First-principles data

Q: What does EAM (force field) give for Zr2Co2Au [Immm] (remark: doubtful: it relaxed to a cell whose proportions differ from the given one's by over 8%)?
A: The unit cell volume is 171.1 Å³, the number of atoms in the cell is 10 and the volume per atom is 17.11 Å³.